Calculations on C7H9N3O (P21/c) with r2SCAN+rVV10 yield a number of 2p electrons per nitrogen atom in filled states of 3.9 and a DOS-weighted average of E − E_VBM over occupied N 2p states of -5.78 eV.
Calculations on Hf3ZrO (Cm) with r²SCAN yield a mean Bader basin volume V_Bader of Hf of 21.2 Å3, a mean Bader basin volume V_Bader of Zr of 19.6 Å3 and a mean Bader basin volume V_Bader of O of 9.8 Å3.
With DFT-LDA, we obtain for Ag9Cu(1 1 0) (P4/mmm) (8.1 Å thick film) a mean density of states in a window of roughly ±0.2 eV centred on EF of 0.294 states/eV per atom.
Calculations on Mg5Te4S (I-4) (element: Mg, temperature: 1000, vacancies: 2) with PET-MAD, by classical dynamics yield a log10 of the Mg tracer diffusion coefficient (or its upper bound) at 1000 K with 2% Mg vacancies, from MD with a universal interatomic potential of -7.30 cm²/s, a log10 partial ionic conductivity of magnesium at 1000 K with 2% of Mg sites unoccupied (MD with a universal ML force field, value or upper bound) of -2.36 S/cm and an Arrhenius barrier E_act for Mg diffusion at a vacancy fraction of 2% on Mg sites, by MD with a universal ML force field of 0.90 eV.
Calculations on ZrMn5P3 (P2_1/m) with r²SCAN yield a site-resolved magnetic moment (Zr) of -0.04 μ_B.
Calculations on Ga4AlAs5 (I-4) (+0.5% (001) biaxial strain) with DFT-LDA yield an average electron effective mass of 0.05 m₀.
Calculations on K2BeO2 (P2_1/c) (300 K) with r²SCAN yield a lattice contribution to the thermal conductivity of 1.0 W/mK, a lattice thermal conductivity κ_pure of isotopically pure material of 1.0 W/mK, a phonon thermal conductivity for a grain size of 100 nm of 0.96 W/mK, a lattice contribution to the thermal diffusivity of 0.50 mm²/s, an isochoric heat capacity Cv of 2.02 MJ/(m³ K) and a heat-capacity-weighted anharmonic linewidth (% of frequency) of 7.2.
With r²SCAN, we obtain for ScMoC2 (P6_3/mmc) an incompressibility of 255 GPa.
Calculations on Ba3SSe2 (P-3m1) with GGA-PBEsol yield a frequency of the lowest Γ-point optical mode (negative values denote imaginary frequencies) of 62.11 cm⁻¹, an average high-frequency dielectric constant of 5.344, an average linear thermal expansion coefficient at 300 K of 13.38 ppm/K, a linear thermal expansion coefficient perpendicular to the c axis at 300 K of 13.41 ppm/K, an αc at 300 K of 13.29 ppm/K and a Grüneisen constant γ at 300 K of 1.424.
Calculations on LaPaN2Te (I4mm) (600 K) with r²SCAN yield a lattice contribution to the thermal conductivity of 3.8 W/mK, a lattice thermal conductivity κ_pure of isotopically pure material of 3.8 W/mK, a phonon thermal conductivity for a grain size of 100 nm of 3.3 W/mK, a lattice contribution to the thermal diffusivity of 2.0 mm²/s, an isochoric heat capacity Cv of 1.87 MJ/(m³ K) and a heat-capacity-weighted anharmonic linewidth (% of frequency) of 3.0.
Calculations on Ba2OS (Pmn2_1) with r2SCAN+rVV10 and r2SCAN yield a C11 of 96.8 GPa, a C12 of 41.0 GPa, a C13 of 29.8 GPa, a C22 of 100 GPa, a C23 of 34.3 GPa and a C33 of 77.1 GPa.
With r2SCAN+rVV10, we obtain for WP2 (010) on top of YAg (100) a W_sep of 3.14 J/m², a smallest cross-interface atomic separation of 2.61 Å and a work function difference (WP2 minus YAg) of 1.75 eV.